{"formula": "Mn3Rh", "sg": "Pm-3m, cubic", "xc": "HSE12", "remark": "doubtful: a missing or small moment may come from starting with too little spin, or none", "unit-cell volume [Å³]": 45.20, "number of formula units Z": 1, "volume per atom [Å³]": 11.30}
{"formula": "Sc2InN3", "sg": "P-3m1, trigonal", "xc": "r2SCAN", "unit-cell volume (6 atoms) [Å³]": 70.75}
{"formula": "CdCl3", "sg": "C2, monoclinic", "xc": "PBEsol", "unit-cell volume (Z = 4) [Å³]": 472.3}
{"formula": "Cd2ZnSeTe2", "sg": "Imm2, orthorhombic", "xc": "Stillinger-Weber (force field)", "unit-cell volume [Å³]": 359.1, "number of formula units Z": 2}
{"formula": "TaPt2", "sg": "Immm, orthorhombic", "xc": "r2SCAN+SOC", "unit-cell volume [Å³]": 94.57, "number of formula units Z": 2}
{"formula": "Y3Ag2In", "sg": "P4/mmm, tetragonal", "xc": "PBEsol", "unit-cell volume [Å³]": 143.1, "number of atoms in the cell": 6, "volume per atom [Å³]": 23.85}
{"formula": "GdCuW2O8", "sg": "P-1, triclinic", "xc": "r2SCAN+U", "unit-cell volume (Z = 2) [Å³]": 302.9, "volume per atom [Å³]": 12.62}
{"formula": "PbSnSbH", "sg": "Amm2, orthorhombic", "xc": "rev-vdW-DF2", "unit-cell volume [Å³]": 186.5, "number of formula units Z": 2}
{"formula": "Nb2Mn3Sn", "sg": "P63/mmc, hexagonal", "xc": "r2SCAN", "unit-cell volume (Z = 2) [Å³]": 194.6, "volume per atom [Å³]": 16.22}
{"formula": "CuGe2Sb3", "sg": "Cc, monoclinic", "xc": "r2SCAN", "unit-cell volume (Z = 4) [Å³]": 665.0}
{"formula": "Rh5Si3", "sg": "Pbam, orthorhombic", "xc": "PBEsol", "unit-cell volume (Z = 2) [Å³]": 208.0}
{"formula": "Cu3Ta2O8", "sg": "P-1, triclinic", "xc": "r2SCAN", "unit-cell volume [Å³]": 150.0, "number of formula units Z": 1, "volume per atom [Å³]": 11.54}
{"formula": "CoAl4", "sg": "I4/mmm, tetragonal", "xc": "PBEsol", "unit-cell volume [Å³]": 142.6, "number of formula units Z": 2}
{"formula": "Mg3P2", "sg": "P-3m1, trigonal", "xc": "PBEsol", "unit-cell volume (Z = 1) [Å³]": 96.04}
{"formula": "FeB-type MnB", "sg": "Pnma, orthorhombic", "xc": "PET-OMat-S (machine-learned potential)", "unit-cell volume [Å³]": 67.05, "number of formula units Z": 4}
{"formula": "BaMgPF", "sg": "P4/nmm, tetragonal", "xc": "LDA", "unit-cell volume (Z = 2) [Å³]": 166.2, "volume per atom [Å³]": 20.78}